Calculated properties

Formula & Functional & E$_{v}$(first layer) - E$_{v}$(second layer) [eV] & Calculated E$_{g}$(first layer) [eV] & Calculated E$_{g}$(second layer) [eV] \\
\hline
MgS$_{0.125}$Se$_{0.8125}$Te$_{0.0625}$–InP heterointerface on InP(110) & HSE06+SOC & -1.066 & 3.199 & 1.384 \\